Calculated properties

[M06-SX] Zr2Ba2O5 in #123 (remark: doubtful: the k-points may have missed a band edge, or a crossing of bands): theoretical gap between the highest occupied and lowest unoccupied levels = 0.168 eV
[r²SCAN+U] Mn2Co2BaO8 in #12: formation enthalpy = -1.9 eV atom⁻¹
[PBEsol] LaBaTe2 in #123 (remark: without LO-TO splitting): ω_max(Γ) = 150 cm⁻¹
[r²SCAN] SnPd6Sc in #123: Sc 3d orbital occupancy per atom = 1.7, occupied Sc 3d band center relative to the Fermi level = -2.66 eV, Pd 4d orbital occupancy per atom = 9.4, occupied Pd 4d band center relative to the Fermi level = -2.79 eV, Sn 5s orbital occupancy per atom = 1.4, occupied Sn 5s band center relative to the Fermi level = -7.64 eV